First-principles data

1. C1 Te2 in P42/mnm: r2SCAN+D3(BJ) V/N 36 Å^3/atom
2. Hf1 O8 Ti1 Zr2 in Imm2: HSE06 computed smallest direct gap 4.385 eV
3. AlGaAs2 (001) [zincblende (100)] on top of NiO (100): r2SCAN+rVV10 W_sep 1.11 J/m², shortest nearest-neighbour distance across the interface 1.95 angstrom, interface dipole barrier 0.893 eV
4. BaZnSbF in P4/nmm, holes: r2SCAN + spin-orbit coupling (remark: The undoped crystal's own electrons and holes change the coefficient by 10 μV/K or more up to 10²⁰ per cm³ at 300 K, up to 10²⁰ at 600 K and up to 10²¹ at 900 K, and the second set's often at heavier doping and lower temperature too. Those values, of which some even have their sign reversed, hang on the overlap, and on giving electrons and holes the same relaxation time. r2SCAN can close a real gap) 300 K Seebeck coefficient when doped to 1e+19 carriers per cubic centimeter -1 μV/K, 300 K Seebeck coefficient when doped to 1e+20 carriers per cubic centimeter 40 μV/K, 300 K Seebeck coefficient when doped to 1e+21 carriers per cubic centimeter 24 μV/K
5. a-Co–Fe–Hf (49 at.% Co, 40 at.% Fe and 11 at.% Hf): r²SCAN (remark: a learned potential made the glass) constant-volume specific heat (harmonic approximation, 500 K) 0.341 J/g·K, constant-volume specific heat (harmonic approximation, 600 K) 0.344 J/g·K
6. GdSc23PTe12S23 in Pm: r2SCAN+rVV10 maximum local magnetic moment 6.98 μ_B, μ_0M_s 0.00 T, energy gain of the FM state over the most stable alternative spin configuration -3.5 meV per magnetic atom
7. Al1 La1 O4 Sr1 in I4mm, hole transport: HSE06 + spin-orbit coupling 900 K Seebeck coefficient when doped to 1e+18 carriers per cubic centimeter 837 μV/K, 900 K Seebeck coefficient when doped to 1e+19 carriers per cubic centimeter 638 μV/K, 900 K Seebeck coefficient when doped to 1e+20 carriers per cubic centimeter 440 μV/K, 900 K Seebeck coefficient when doped to 1e+21 carriers per cubic centimeter 246 μV/K
8. Cr5 Ti1 in C2/m, under biaxial strain of -2.4% in the (010) plane: GGA-PBEsol lowest zone-centre optic mode frequency (negative when imaginary) 233.2 cm⁻¹
9. La5 O12 Os2 in C2/m: r²SCAN Os-site μ_spin magnitude (incl. SOC) 0.65 μ_B
10. C1 Cs1 F1 O3 Pb2 Po1 in R3m: HSEsol computed energy band gap 2.2 eV
11. Bi3 Pt4 Sb1 Sr2 in P-4m2: r2SCAN+rVV10 density of states at the Fermi energy 0.47 per eV per atom
12. C7H11ClN2OS in C2: r2SCAN+rVV10 energy spacing of the two uppermost valence bands 0.00 eV
13. Al1 Cd1 Ga1 Se4 in I-4: r²SCAN electronic band gap at the r2SCAN level without SOC 2.23 eV
14. BCT-ZnO: HSE06 computed energy band gap 2.3 eV; vs experiment: ZnO (phase not stated): band gap = 3.2 eV (probably optical gap)
15. NiAl (110)–caesium chloride-type RuSi (110) interface: r2SCAN+rVV10 W_sep 3.49 J/m², metal–substrate work of adhesion Wa (not exceeding 2σ_metal) 3.49 J/m², contact angle θ 42 deg, vertical distance across the interface 1.94 angstrom
16. Cl4 In1 Nb1 O1 in C2: r2SCAN+rVV10 CB effective mass mn* within the layers 0.89 m_0, electron DOS effective mass 3.5 m_0, conduction-band effective DOS at 300 K 1.6e+20 cm⁻³, splitting between the lowest and second-lowest conduction bands 2.01 eV, hole effective mass 0.81 m_0, hole effective mass parallel to the layers 0.58 m_0